DFT results

crystal; space group; system; theory; remark; result
cubic Cr₂₃C₆; Fm3̄m, cubic; Cd_Cr defect (4-fold site), 1 out of 23; GGA-PBEsol; -; N(E) within ~0.4 eV of EF 0.871 states/eV per atom
tetragonal Rh₃Ni₃Ru₂Al₈; P4/mmm, tetragonal; P4/mmm atomic arrangement with 50% mixed pairs; r2SCAN+rVV10; -; N(E) within ~0.4 eV of EF 0.324 states/eV per atom
monoclinic Ti₄CoBi₂; C2/c, monoclinic; V_Bi⁰ defect, 28-site supercell; HISS; -; N(E) within ~0.4 eV of EF 0.635 states/eV per atom
Mg6CoSn2; P-62m; Cu substituting for Mg (13-fold site), 1 in 18; HSE03; -; N(E) within ~0.4 eV of EF 0.307 states/eV per atom
orthorhombic In₅AlAs₃Sb₃; Amm2, orthorhombic; S_As defect (next to 6 In), 1 out of 12; GGA-PBEsol; -; N(E) within ~0.4 eV of EF 0.370 states/eV per atom
cubic MnFeAs; F4̄3m, cubic; Zn_Mn defect, 1 out of 8; optB86b-vdW; doubtful; "N(E) within ~0.4 eV of EF 0.891 states/eV per atom; degree of spin polarisation around EF 72.05 %; net spin magnetic moment per cell 11.02 μ_B; max. atomic spin moment ms 2.790 μ_B"
MnFeCo2Ni4; P-4m2; -; r2SCAN+rVV10; -; "N(E) within ~0.4 eV of EF 0.689 states/eV per atom; degree of spin polarisation around EF -52.93 %; max. atomic spin moment ms 3.519 μ_B"
trigonal Pt₅S₄Se₅Te; P3m1, trigonal; V_Pt⁰ defect (site 4 of 5), 45-site supercell; HSE06+D3(BJ); -; N(E) within ~0.4 eV of EF 0.230 states/eV per atom
orthorhombic SrCa₂Cr₃Ni₃P₆; F222, orthorhombic; pressure: 3 GPa; DFT-LDA; -; N(E) within ~0.4 eV of EF 0.631 states/eV per atom
trigonal Nb₂Mo₂S₇Se; P3m1, trigonal; V_S⁰ defect (site 7 of 7), 36-site supercell; r²SCAN; -; N(E) within ~0.4 eV of EF 0.352 states/eV per atom
trigonal In₃NAs₂; P3m1, trigonal; pressure: 2 GPa; HSE; -; N(E) within ~0.4 eV of EF 0.071 states/eV per atom
La4SbTe7; P-4m2; neutral La vacancy (next to 9 Te), 24-atom cell; GGA-PBEsol; doubtful; N(E) within ~0.4 eV of EF 0.380 states/eV per atom
alpha-Ti₃C₂Si; -; Hf_Ti defect (3-fold site), 1 out of 24; rev-vdW-DF2; -; N(E) within ~0.4 eV of EF 0.309 states/eV per atom
orthorhombic Mg₆Ir; Cmcm, orthorhombic; -; HSE; -; N(E) within ~0.4 eV of EF 0.378 states/eV per atom
tetragonal CuAl₇; P4/mmm, tetragonal; Li_Cu defect, 1 out of 4; GGA-PBEsol; doubtful; N(E) within ~0.4 eV of EF 0.355 states/eV per atom
monoclinic CaLaCoCu; C2, monoclinic; -; r²SCAN; -; N(E) within ~0.4 eV of EF 0.734 states/eV per atom
orthorhombic VWB₄; Pmma, orthorhombic; -; GGA-PBEsol; -; "N(E) within ~0.4 eV of EF 0.449 states/eV per atom; G_VRH 191.4 GPa; Young's modulus (Voigt–Reuss–Hill average) 478.9 GPa; Voigt-Reuss-Hill Poisson ratio ν_VRH 0.251; longitudinal sound velocity vl (polycrystalline) 7.836 km s⁻¹; polycrystalline transverse sound velocity 4.519 km s⁻¹"
tetragonal TiPd₂; I4/mmm, tetragonal; Ga_Pd defect, 1 out of 18; HISS; -; N(E) within ~0.4 eV of EF 0.330 states/eV per atom
trigonal Pt₅Se₆Te₄; P3m1, trigonal; +1.5% uniaxial strain parallel to [112̄0]; vdW-DF3-opt2; -; N(E) within ~0.4 eV of EF 0.345 states/eV per atom
orthorhombic VMo₂TaS₈; Pmm2, orthorhombic; Nb_Mo defect (site 2 of 2), 1 out of 4; OFR2; -; N(E) within ~0.4 eV of EF 0.543 states/eV per atom
SnSi7; P21/m; Ga substituting for Sn, 1 in 8; rev-vdW-DF2; -; N(E) within ~0.4 eV of EF 0.113 states/eV per atom
rhombohedral Hf₃Zr₅N₈; R3̄m, rhombohedral; F_N defect (next to 3 Hf and 3 Zr), 1 out of 16; N12; -; N(E) within ~0.4 eV of EF 0.331 states/eV per atom
cubic TiMn₂Al; Fm3̄m, cubic; Mn_Ti⁰ defect, 32-site supercell; GGA-PBEsol; -; "N(E) within ~0.4 eV of EF 0.802 states/eV per atom; degree of spin polarisation around EF -56.92 %; net spin magnetic moment per cell 24.52 μ_B; max. atomic spin moment ms 1.740 μ_B"
CaYPt2; P4/mmm; neutral Ca-on-Y antisite, 32-atom cell; HSE; -; N(E) within ~0.4 eV of EF 0.351 states/eV per atom